Crystal & Space group & Theory & Result \\
\hline
Ta3W2Mo & Cmmm & r²SCAN+SOC & conventional cell volume 201.2 Å³; number of atoms in the cell 12 \\
monoclinic Cs$_{2}$LaBiS$_{4}$ & P2/m, #10 & DFT (LDA) & conventional cell volume 238.8 Å³; number of atoms in the cell 8 \\
rhombohedral CdSc$_{4}$P$_{4}$S & R3m, #160 & PET-OMAD-S (machine-learned potential) & conventional cell volume (hexagonal axes) 754.7 Å³; number of formula units Z 3 \\
monoclinic vanadia & P2$_{1}$/m, #11 & r²SCAN+U+rVV10 & conventional cell volume (28 atoms) 340.8 Å³ \\
cubic MgZn$_{3}$O$_{4}$ & P$\bar{4}$3m, #215 & rigid-ion Morse (force field) & conventional cell volume 94.15 Å³; number of atoms in the cell 8 \\
tetragonal calcium metasilicate perovskite & I4/mcm, #140 & DFT (r2SCAN) & conventional cell volume 182.2 Å³; number of atoms in the cell 20 \\
rhombohedral Na$_{2}$PdO$_{2}$ & R$\bar{3}$m, #166 & DFT-PBEsol & conventional cell volume (hexagonal axes, 15 atoms) 237.9 Å³; volume per atom 15.86 Å³ \\
trigonal TaNbN & P3m1, #156 & PET-OMat-S (machine-learned potential) & conventional cell volume (Z = 1) 41.19 Å³ \\
Ca2GaSi & Amm2 & PET-OMAD-S (machine-learned potential) & conventional cell volume (8 atoms) 193.8 Å³; volume per atom 24.22 Å³ \\
rhombohedral Ge$_{3}$Si & R3m, #160 & AM05 & conventional cell volume (hexagonal axes) 268.0 Å³; number of formula units Z 3; volume per atom 22.33 Å³ \\
rhombohedral Ta$_{2}$W$_{4}$Mo & R$\bar{3}$m, #166 & rev-vdW-DF2 & conventional cell volume (hexagonal axes, Z = 3) 344.1 Å³ \\
Th4N2Bi2SO & C222 & DFT-PBEsol & conventional cell volume (Z = 2) 453.7 Å³ \\
tetragonal HgTeSe$_{2}$ & P4$_{2}$/mmc, #131 & rev-vdW-DF2 & conventional cell volume 255.4 Å³; number of formula units Z 2 \\
tetragonal CaPt$_{2}$GaGe & P4/nmm, #129 & DFT (r2SCAN) & conventional cell volume (Z = 2) 186.7 Å³; volume per atom 18.67 Å³ \\
trigonal TiPd$_{3}$Al$_{2}$ & P$\bar{3}$m1, #164 & DFT-PBE & conventional cell volume (6 atoms) 90.55 Å³; volume per atom 15.09 Å³ \\
tetragonal InTiGa$_{2}$ & P4/mmm, #123 & DFT (r2SCAN) & conventional cell volume 69.56 Å³; number of atoms in the cell 4 \\
triclinic C$_{14}$H$_{9}$F$_{3}$N$_{3}$ & P$\bar{1}$, #2 & r²SCAN+rVV10 & conventional cell volume (Z = 2) 586.4 Å³; volume per atom 10.11 Å³ \\
beta′-NbRu & - & DFT-PBEsol & conventional cell volume 30.90 Å³; number of formula units Z 1 \\
Cd2TiSiO6 & Fm-3m & MACE-MPA-0+D3(BJ) (machine-learned potential) & conventional cell volume (Z = 4) 411.0 Å³ \\
cubic rubidium tetrathioarsenate & I$\bar{4}$3m, #217 & PET-MAD-S 1.6 (machine-learned potential) & conventional cell volume (16 atoms) 511.2 Å³ \\
cubic MgSn$_{3}$C & Pm$\bar{3}$m, #221 & DFT (r2SCAN) & conventional cell volume 109.6 Å³; number of formula units Z 1 \\
tetragonal nickel monoboride & I4$_{1}$/amd, #141 & MACE-MPA-0 (machine-learned potential) & conventional cell volume (16 atoms) 126.5 Å³ \\
orthorhombic Tl$_{2}$Cu$_{2}$SnTe$_{4}$ & Fmm2, #42 & r²SCANh & conventional cell volume 1051 Å³; number of formula units Z 4; volume per atom 29.19 Å³ \\
zircon-type scandium orthophosphate & - & DFT (r2SCAN) & conventional cell volume 251.8 Å³; number of formula units Z 4 \\
tetragonal BaNiSn$_{2}$Ge & I4mm, #107 & HISS & conventional cell volume (10 atoms) 231.9 Å³ \\
monoclinic Pb$_{2}$CrF$_{7}$ & P2$_{1}$/c, #14 & r²SCAN+U & conventional cell volume (40 atoms) 572.0 Å³ \\
SnAg$_{2}$BeTe$_{3}$S & No. 1 & DFT (r2SCAN) & conventional cell volume (Z = 1) 222.6 Å³ \\
rhombohedral TiAs$_{2}$S$_{6}$ & R3, #146 & HSE06+D3 & conventional cell volume (hexagonal axes) 659.8 Å³; number of atoms in the cell 27 \\
UTiNb2O10 & Fddd & DFT (r2SCAN) & conventional cell volume (Z = 8) 1527 Å³ \\
Al$_2$LuYO$_6$ & No. 121 & DFT (r2SCAN) & conventional cell volume (Z = 2) 198.4 Å³; volume per atom 9.921 Å³ \\
monoclinic TaMoW$_{2}$ & P2/m, #10 & hybrid DFT (HSE06) & conventional cell volume 64.61 Å³; number of formula units Z 1 \\
tetragonal SrCr$_{2}$P$_{2}$ & I4/mmm, #139 & DFT (r2SCAN) & conventional cell volume 188.7 Å³; number of formula units Z 2 \\